formula & symmetry & case & method & result \\
\hline
ThCr2Si2-type Ru$_2$BaAs$_2$ & - & - & PET-OMAD-S (machine-learned potential) & shear modulus (Hill average) 38.88 GPa; Young's modulus (Hill average) 99.86 GPa; elastic constant C11 158.7 GPa; elastic constant C12 62.49 GPa; elastic constant C13 56.29 GPa; elastic constant C33 77.35 GPa \\
BeMn$_2$Ba$_2$As$_2$Te$_2$ & P$\bar{4}$m2 & (112) face & r2SCAN+rVV10 & surface energy 0.75 J/m² \\
zinc beryllium telluride (Zn$_3$BeTe$_4$) & I$\bar{4}$2m & substitutional lithium on the beryllium site & HSE06 & transition level above valence band (0/-1) 0.07 eV; transition level below conduction band (0/-1) 2.72 eV \\
CaB$_2$O$_4$ (calcium metaborate) & P2$_1$/c & - & DD-r2SCANH & calculated band gap 10.39 eV \\
W-Cr compound W$_3$Cr$_4$ & I4/mmm & - & r2SCAN & states at the Fermi level 0.23 per eV per atom \\
Cs$_2$Ti$_5$O$_{11}$ (cesium pentatitanate) & C2/m & - & r2SCAN & bulk over shear modulus 2.20; longitudinal sound speed 4.57 km/s; transverse sound speed 2.43 km/s; mean sound speed 2.72 km/s; Debye temperature 323 K; minimum lattice thermal conductivity 0.84 W/(m K) \\
Hg$_3$Zn$_3$Se$_5$Te & C2/m & - & r2SCAN & volume 23.0 Å³ per atom \\
CsAuO2 & Cmcm & - & r2SCAN shifted to the HSE06 gap & refractive index at long wavelengths 1.85; electronic permittivity 3.44; refractive index at 589 nm 1.90; birefringence at long wavelengths 0.397; birefringence at 589 nm 0.448; Abbe number 24 \\
Ag$_3$SbTe$_3$ & R$\bar{3}$ & - & r2SCAN+rVV10 & volume 27.1 Å³ per atom \\
V2AlC MAX phase & P63/mmc & -1.5% biaxial strain in the (11-20) plane & HISS & volume 11.2 Å³ per atom \\
RhPtAg & P4/nmm & - & r2SCAN & unscreened plasma energy of free electrons 5.95 eV; least unscreened plasma energy over polarisations 4.66 eV; lowest plasmon 22.38 eV; plasmonic quality −ε1/ε2 at 633 nm 0.80; sunlight absorbed by an opaque piece 24 %; daylight through a 10 nm film 16 % \\
Cs2CdCr4O14·2H2O & P-1 & - & r2SCAN & highest polar longitudinal frequency 3466 cm-1 \\